Within r2SCAN, the (11-20) surface plane of MgTiF6 (R-3) (top layer half a layer of F, then half a layer of F and F, from the bulk band edges) is found to have an E_vac − E_CBM of 5.3 eV.

Within r2SCAN, PdZrF6 (R-3) is found to have an energy above hull (E_hull) of 40 meV atom⁻¹, an E_coh of 4.90 eV atom⁻¹ and a density of 4.20 g/cm3.

tetragonal InGaAs2(112) [zincblende (110)] on tetragonal AlInP2(112) [zincblende (110)] was studied in r2SCAN+rVV10 with HSE06 band edges (remark: not checked against measurements), where its valence band offset of InGaAs2 with respect to AlInP2 equals 0.81 eV and its conduction band offset of InGaAs2 with respect to AlInP2 equals -0.82 eV.

Within r2SCAN, Ti2MnPtC (P4/mmm) is found to have a modulus of the manganese nuclear quadrupole coupling e²Qq/h of 72.9 MHz, a frequency of the uppermost Mn NQR line of 21.9 MHz, a principal component of the electric field gradient at the carbon site of 0.41 ×10²¹ V/m² and a (V_xx − V_yy)/V_zz at the C site of 0.00.

CaPbF6 (Fm-3m) (at 8 GPa) was studied in r2SCAN, where its V/N equals 18 Å^3/atom.

Within r2SCAN+rVV10, Ti3SbS8 (R-3m) is found to have a Ti 3d PDOS at E_F (states/eV/Ti atom) of 0.55, a Sb 5s PDOS at E_F (states/eV/Sb atom) of 0.42, a Sb 5p PDOS at E_F (states/eV/Sb atom) of 0.024 and a S 3p PDOS at E_F (states/eV/S atom) of 0.12.

Within r2SCAN, GaPO2S2 (C2) is found to have a modulus of the sulfur nuclear quadrupole coupling e²Qq/h of 27.9 MHz and a frequency of the uppermost S NQR line of 16.0 MHz.

α-AgSbS2 (C2/c) was studied in r2SCAN, where its m_h* (∥ b) equals 1.2 mₑ, its hole effective mass at 4° from the c* axis equals 1.3 mₑ and its effective mass of holes at 4° to the a-axis equals 2.1 mₑ.

Within r2SCAN+rVV10, cubic Mg2Sn(110) deposited on trigonal SiO2(01-11) is found to have a work of separation (WoS) of 1.43 J/m², a d_min (film–substrate) of 1.98 Å and an interfacial dipole of 0.138 eV.

MnFe4Si3 (Amm2) was studied in r2SCAN, where its free-carrier plasma frequency equals 3.36 eV, its rms Fermi velocity ⟨v_F²⟩^(1/2) equals 2.91 ×10⁵ m/s, its resistivity–mean free path product (ρλ) equals 15.9 ×10⁻¹⁶ Ω m², its lowest free-carrier plasma energy equals 2.77 eV, its maximum plasma energy ħω_p equals 4.21 eV and its best-axis ρλ equals 9.34 ×10⁻¹⁶ Ω m².

The (210) surface plane of Cd4BeTe5 (I-4) (top layer Te, then Cd4BeTe3) was studied in r2SCAN+rVV10, where its mean of the two principal surface stresses (tension positive) equals 0.3 N/m.

Within r2SCAN, Sc4BS3 (Cmmm) is found to have a resistivity × MFP, worst axis of 24.3 ×10⁻¹⁶ Ω m².

RbKAu4P2 (I-4) was studied in rMS-RPBEl (remark: doubtful: it relaxed to a cell whose proportions differ from the given one's by over 8%), where its directionally averaged hole effective mass (harmonic mean) equals 0.505 mₑ.

the cubic YB12(110)/orthorhombic ZnSiN2(010) interface was studied in r2SCAN+rVV10 with HSE06 band edges (remark: this method failed a lab check: a barrier's change between two metals on one substrate), where its E_c − E_F at the interface equals 2.14 eV and its E_F − E_v at the interface equals 2.74 eV.

Within r2SCAN, the (11-20) surface plane of KAuF6 (R-3m) (top layer 2 F, then KAuF2, from the bulk band edges) is found to have a surface IP of 9.6 eV.

Within r2SCAN+U, the (100) surface plane of La2MoO5 (P4/m) (top layer half a layer of O, then LaO2 and, on the other side, top layer half a layer of O, then La) is found to have a mean surface energy γ of 1.15 J/m² and a mean tensile surface stress averaged over in-plane directions of 0.0 N/m.